Computed values

1. orthorhombic Cu₂Ag₆In (Immm, #71): HSE unit cell volume (Z = 2) 305.6 Å³
2. orthorhombic ZrTiC (Imma, #74): r²SCAN unit cell volume (24 atoms) 369.6 Å³